Simulation summary

We ran r²SCAN on Au3Ga (Cmce) and found that its ω_p,mid/ω_p,max (principal values) is 0.99, its integrated solar absorptance A_sol of an optically flat surface is 24 %, its T_vis (daylight, 200 nm thick film) is 0.00 %, its −Re(ε)/Im(ε) at a wavelength of 555 nm is 0.94, its R at 555 nm is 69 % and its reflectance difference between polarizations at 555 nm is 3 points.

When Pd3CuZn5 (C2/m) is calculated with r²SCAN, the ω_p,mid/ω_p,max (principal values) is 0.77, the integrated solar absorptance A_sol of an optically flat surface is 26 %, the T_vis (daylight, 10 nm thick film) is 48 %, the −Re(ε)/Im(ε) at a wavelength of 633 nm is 1.57, the R at 633 nm is 74 % and the reflectance difference between polarizations at 633 nm is 20 points.